Calculated properties

formula & symmetry & functional & result \\
\hline
Sr6ZnAl & Cmmm & r²SCAN & unit cell volume 681.3 Å³; number of formula units Z 2 \\
InGaAsN & I2₁2₁2₁, #24 & GGA-PBEsol & unit cell volume (16 atoms) 294.1 Å³ \\
Ti₂N₂O & Cmc2₁, #36 & LDA & unit cell volume 316.5 Å³; number of formula units Z 4 \\
LaBC₅ & Pm, #6 & r²SCAN & unit cell volume 77.21 Å³; number of formula units Z 1 \\